Simulation summary

At the N12 level, the Ba-Mg-Pb compound BaMgPb in P4/nmm shows a B_0 of 27 GPa.